Simulation summary

compound; symmetry; system; method; remark; result
CuAgP4; P-1; temperature: 300; Boltzmann equation in r²SCAN; -; "isotropic average of the lattice thermal conductivity tensor at room temperature (Boltzmann transport, r2SCAN meta-GGA) 1.09 W m⁻¹ K⁻¹; ⟨Γ/ω⟩ (phonon BTE, r2SCAN, 300 K) 4.90 %; proportion of κL due to wave-like phonon tunnelling at room temperature (Boltzmann equation, r2SCAN) 16.00 %"
ZnSb2; P41212; temperature: 300; Boltzmann equation in r²SCAN; -; "isotropic average of the lattice thermal conductivity tensor at room temperature (Boltzmann transport, r2SCAN meta-GGA) 6.43 W m⁻¹ K⁻¹; minimum principal component of κph(300 K) from the BTE at the r²SCAN level 5.14 W m⁻¹ K⁻¹; anisotropy factor κ_lat(max)/κ_lat(min) at room temperature from the BTE with the r2SCAN meta-GGA 1.38; ⟨Γ/ω⟩ (phonon BTE, r2SCAN, 300 K) 0.77 %; proportion of κL due to wave-like phonon tunnelling at room temperature (Boltzmann equation, r2SCAN) 1.50 %"
ordered Sn0.4Ge0.6Te; R3m; temperature: 300; Boltzmann equation in r²SCAN+rVV10; -; "isotropic average of the lattice thermal conductivity tensor at room temperature (Boltzmann transport, r2SCAN meta-GGA) 1.62 W m⁻¹ K⁻¹; minimum principal component of κph(300 K) from the BTE at the r²SCAN level 1.15 W m⁻¹ K⁻¹; anisotropy factor κ_lat(max)/κ_lat(min) at room temperature from the BTE with the r2SCAN meta-GGA 1.62; ⟨Γ/ω⟩ (phonon BTE, r2SCAN, 300 K) 2.69 %; proportion of κL due to wave-like phonon tunnelling at room temperature (Boltzmann equation, r2SCAN) 15.79 %"
Cs3WMoN5; R3c; temperature: 300; Boltzmann equation in r²SCAN; -; "isotropic average of the lattice thermal conductivity tensor at room temperature (Boltzmann transport, r2SCAN meta-GGA) 0.72 W m⁻¹ K⁻¹; minimum principal component of κph(300 K) from the BTE at the r²SCAN level 0.59 W m⁻¹ K⁻¹; anisotropy factor κ_lat(max)/κ_lat(min) at room temperature from the BTE with the r2SCAN meta-GGA 1.62; mean relative phonon linewidth at room temperature (r2SCAN) 5.0 %; wave-like tunneling fraction of the lattice thermal conductivity at room temperature calculated with r2SCAN 48 %"
ordered CaTe0.5Se0.5; R-3m; temperature: 300, grain: 20; Boltzmann equation in r²SCAN+rVV10; -; "isotropic average of the lattice thermal conductivity tensor at room temperature (Boltzmann transport, r2SCAN meta-GGA) 6.82 W m⁻¹ K⁻¹; minimum principal component of κph(300 K) from the BTE at the r²SCAN level 6.63 W m⁻¹ K⁻¹; anisotropy factor κ_lat(max)/κ_lat(min) at room temperature from the BTE with the r2SCAN meta-GGA 1.08; ⟨Γ/ω⟩ (phonon BTE, r2SCAN, 300 K) 1.15 %; proportion of κL due to wave-like phonon tunnelling at room temperature (Boltzmann equation, r2SCAN) 1.27 %; direction-averaged lattice thermal conductivity κL for 20 nm grains at room temperature from dispersion-corrected r2SCAN 2.6 W m⁻¹ K⁻¹"
LiCu2TaTe4; P-42m; temperature: 300; Boltzmann equation in r²SCAN+rVV10; -; "isotropic average of the lattice thermal conductivity tensor at room temperature (Boltzmann transport, r2SCAN meta-GGA) 5.11 W m⁻¹ K⁻¹; minimum principal component of κph(300 K) from the BTE at the r²SCAN level 3.22 W m⁻¹ K⁻¹; anisotropy factor κ_lat(max)/κ_lat(min) at room temperature from the BTE with the r2SCAN meta-GGA 1.88; ⟨Γ/ω⟩ (phonon BTE, r2SCAN, 300 K) 1.74 %; proportion of κL due to wave-like phonon tunnelling at room temperature (Boltzmann equation, r2SCAN) 0.78 %"
Bi10Se3; R-3m; -; Boltzmann equation in r²SCAN+D4; "without scattering by electrons; metallic, and in good metals electrons carry most of the heat; the lattice part leaves out scattering by electrons, so may be too high"; isotropic average of the lattice thermal conductivity tensor at room temperature (Boltzmann transport, r2SCAN meta-GGA) 1.24 W m⁻¹ K⁻¹
CdZn2Te3; Imm2; temperature: 300; Boltzmann equation in r²SCAN+rVV10; -; "isotropic average of the lattice thermal conductivity tensor at room temperature (Boltzmann transport, r2SCAN meta-GGA) 6.82 W m⁻¹ K⁻¹; minimum principal component of κph(300 K) from the BTE at the r²SCAN level 6.31 W m⁻¹ K⁻¹; anisotropy factor κ_lat(max)/κ_lat(min) at room temperature from the BTE with the r2SCAN meta-GGA 1.17; mean relative phonon linewidth at room temperature (dispersion-corrected r2SCAN) 1.3 %; proportion of κL due to wave-like phonon tunnelling at room temperature (Boltzmann equation, r2SCAN) 1.11 %"
wurtzite magnesium telluride; -; temperature: 300; Boltzmann equation in r²SCAN+rVV10; -; "isotropic average of the lattice thermal conductivity tensor at room temperature (Boltzmann transport, r2SCAN meta-GGA) 13.40 W m⁻¹ K⁻¹; smallest principal value of the lattice thermal conductivity tensor at room temperature from r²SCAN with van der Waals interactions 12.5 W m⁻¹ K⁻¹; anisotropy factor κ_lat(max)/κ_lat(min) at room temperature from the BTE with the r2SCAN meta-GGA 1.20; ⟨Γ/ω⟩ (phonon BTE, r2SCAN, 300 K) 0.92 %; proportion of κL due to wave-like phonon tunnelling at room temperature (Boltzmann equation, r2SCAN) 0.24 %"
In7As5S3; R3m; temperature: 300, grain: 50; Boltzmann equation in r²SCAN; -; "isotropic average of the lattice thermal conductivity tensor at room temperature (Boltzmann transport, r2SCAN meta-GGA) 8.84 W m⁻¹ K⁻¹; minimum principal component of κph(300 K) from the BTE at the r²SCAN level 8.63 W m⁻¹ K⁻¹; anisotropy factor κ_lat(max)/κ_lat(min) at room temperature from the BTE with the r2SCAN meta-GGA 1.08; ⟨Γ/ω⟩ (phonon BTE, r2SCAN, 300 K) 1.26 %; proportion of κL due to wave-like phonon tunnelling at room temperature (Boltzmann equation, r2SCAN) 1.53 %; average lattice thermal conductivity at room temperature for a grain size of 50 nm (BTE, r2SCAN) 2.44 W m⁻¹ K⁻¹"
B6TeO12; Pnnm; temperature: 300; Boltzmann equation in r²SCAN; -; "isotropic average of the lattice thermal conductivity tensor at room temperature (Boltzmann transport, r2SCAN meta-GGA) 36.07 W m⁻¹ K⁻¹; smallest principal value of the lattice thermal conductivity tensor at room temperature calculated with the r²SCAN functional 33.0 W m⁻¹ K⁻¹; anisotropy factor κ_lat(max)/κ_lat(min) at room temperature from the BTE with the r2SCAN meta-GGA 1.27; ⟨Γ/ω⟩ (phonon BTE, r2SCAN, 300 K) 0.51 %; proportion of κL due to wave-like phonon tunnelling at room temperature (Boltzmann equation, r2SCAN) 0.91 %"
ordered LiBeAs0.5P0.5; P4/nmm; temperature: 300; Boltzmann equation in r²SCAN; -; "isotropic average of the lattice thermal conductivity tensor at room temperature (Boltzmann transport, r2SCAN meta-GGA) 6.91 W m⁻¹ K⁻¹; smallest principal value of the lattice thermal conductivity tensor at room temperature calculated with the r²SCAN functional 2.48 W m⁻¹ K⁻¹; lattice thermal conductivity anisotropy κ_max/κ_min at room temperature (r2SCAN) 3.7; mean relative phonon linewidth at room temperature (r2SCAN) 2.5 %; proportion of κL due to wave-like phonon tunnelling at room temperature (Boltzmann equation, r2SCAN) 4.71 %"
Cd2GeTe4; I-4; temperature: 300; Boltzmann equation in r²SCAN+rVV10; -; "isotropic average of the lattice thermal conductivity tensor at room temperature (Boltzmann transport, r2SCAN meta-GGA) 2.69 W m⁻¹ K⁻¹; minimum principal component of κph(300 K) from the BTE at the r²SCAN level 1.72 W m⁻¹ K⁻¹; anisotropy factor κ_lat(max)/κ_lat(min) at room temperature from the BTE with the r2SCAN meta-GGA 1.84; ⟨Γ/ω⟩ (phonon BTE, r2SCAN, 300 K) 1.26 %; proportion of κL due to wave-like phonon tunnelling at room temperature (Boltzmann equation, r2SCAN) 1.59 %"
ordered Sn0.5Ge0.5Te; R3m; temperature: 300; Boltzmann equation in r²SCAN; -; "isotropic average of the lattice thermal conductivity tensor at room temperature (Boltzmann transport, r2SCAN meta-GGA) 1.49 W m⁻¹ K⁻¹; minimum principal component of κph(300 K) from the BTE at the r²SCAN level 0.91 W m⁻¹ K⁻¹; anisotropy factor κ_lat(max)/κ_lat(min) at room temperature from the BTE with the r2SCAN meta-GGA 1.97; ⟨Γ/ω⟩ (phonon BTE, r2SCAN, 300 K) 3.11 %; proportion of κL due to wave-like phonon tunnelling at room temperature (Boltzmann equation, r2SCAN) 9.15 %"